PET-OMat-S (machine-learned potential) run on Ag4Mg6SrBa (space group Pmmm), superlattice period 1 + 1 finished: Hill shear modulus = 16.60 GPa, Young's modulus (Voigt–Reuss–Hill average) = 43.20 GPa, polycrystalline Poisson's ratio ν (Hill average) = 0.301, aggregate compressional wave velocity VP = 3.655 km s⁻¹, isotropic aggregate VS = 1.950 km s⁻¹, Debye temperature from elastic constants = 220.5 K
MACE-MPA-0 (machine-learned potential) run on NiPt2PdSiGe (space group P3m1), superlattice period 1 + 1 finished: Hill shear modulus = 44.61 GPa, Young's modulus (Voigt–Reuss–Hill average) = 121.9 GPa, elastic tensor component C11 = 237.8 GPa, elastic tensor component C12 = 151.8 GPa, elastic tensor component C13 = 125.8 GPa, elastic tensor component C33 = 153.0 GPa
PET-OMat-S (machine-learned potential) run on Al2Ga3InP6 (space group P3m1) finished: Hill shear modulus = 43.49 GPa, Young's modulus (Voigt–Reuss–Hill average) = 109.0 GPa, elastic tensor component C11 = 135.1 GPa, elastic tensor component C12 = 48.83 GPa, elastic tensor component C13 = 33.94 GPa, elastic tensor component C33 = 160.4 GPa
PET-OMat-S (machine-learned potential) run on PbCaBa2Se4 (space group P2/m) finished: Hill shear modulus = 23.30 GPa, Young's modulus (Voigt–Reuss–Hill average) = 58.60 GPa, polycrystalline Poisson's ratio ν (Hill average) = 0.258, aggregate compressional wave velocity VP = 3.663 km s⁻¹, isotropic aggregate VS = 2.093 km s⁻¹, Debye temperature from elastic constants = 216.6 K
SevenNet-l3i5 (machine-learned potential) run on Rh4Zr4Sb3As (space group P-43m) finished: Hill shear modulus = 42.22 GPa, Young's modulus (Voigt–Reuss–Hill average) = 114.9 GPa, elastic tensor component C11 = 190.1 GPa, elastic tensor component C12 = 111.7 GPa, elastic tensor component C44 = 44.39 GPa, polycrystalline Poisson's ratio ν (Hill average) = 0.361
PBEsol+D3 run on Hg5ZnSe4Te2 (space group P3m1) finished: Hill shear modulus = 14.06 GPa, Young's modulus (Voigt–Reuss–Hill average) = 39.35 GPa, elastic tensor component C33 = 89.45 GPa, elastic tensor component C44 = 11.70 GPa, isotropic aggregate VS = 1.325 km s⁻¹, Debye temperature from elastic constants = 146.5 K
GGA-PBEsol run on Bi2CuSr2Li (space group P-6m2) finished: Hill shear modulus = 28.43 GPa, Young's modulus (Voigt–Reuss–Hill average) = 68.56 GPa, elastic tensor component C11 = 91.19 GPa, elastic tensor component C12 = 24.40 GPa, elastic tensor component C13 = 21.02 GPa, elastic tensor component C33 = 49.83 GPa
SevenNet-0 (machine-learned potential) run on Mn3Cu2IrSi6 (space group C2/m) finished: Hill shear modulus = 34.94 GPa, Young's modulus (Voigt–Reuss–Hill average) = 98.43 GPa, polycrystalline Poisson's ratio ν (Hill average) = 0.409, aggregate compressional wave velocity VP = 5.479 km s⁻¹, isotropic aggregate VS = 2.153 km s⁻¹, Debye temperature from elastic constants = 317.5 K
GGA-PBEsol run on Al2Ga2InN5 (space group Cm) finished: Hill shear modulus = 96.04 GPa, Young's modulus (Voigt–Reuss–Hill average) = 244.7 GPa, maximum zone-centre vibrational frequency of the computational cell = 737.0 cm⁻¹, excess enthalpy over a mechanical mixture of Imm2 Ga3Al2N5 and Imm2 In3Al2N5 = 15.09 meV/atom, polycrystalline Poisson's ratio ν (Hill average) = 0.274, calculated Vickers hardness (empirical relation) = 14.50 GPa
GGA-PBEsol run on Ba2SH2 (space group I4/mmm) finished: Hill shear modulus = 18.42 GPa, Young's modulus (Voigt–Reuss–Hill average) = 48.05 GPa, elastic tensor component C11 = 84.94 GPa, elastic tensor component C12 = 15.00 GPa, elastic tensor component C13 = 22.93 GPa
MACE-MPA-0 (machine-learned potential) run on In4Y6CdMg (space group P4/mmm) finished: Hill shear modulus = 24.03 GPa, Young's modulus (Voigt–Reuss–Hill average) = 63.03 GPa, elastic tensor component C11 = 70.17 GPa, elastic tensor component C12 = 48.33 GPa, elastic tensor component C13 = 48.50 GPa, elastic tensor component C33 = 70.92 GPa
PET-OMat-S (machine-learned potential) run on Au2Ca3SrP2 (space group Cm) finished: Hill shear modulus = 16.64 GPa, Young's modulus (Voigt–Reuss–Hill average) = 42.93 GPa, maximum zone-centre vibrational frequency of the computational cell = 277.0 cm⁻¹, excess enthalpy over a mechanical mixture of R3m Sr2AuP and R3m Ca2AuP = 5.082 meV/atom, polycrystalline Poisson's ratio ν (Hill average) = 0.290, aggregate compressional wave velocity VP = 3.417 km s⁻¹